[r2SCAN] Sc5Pt2 (space group Ibam): Fermi velocity = 1.70 10⁵ m/s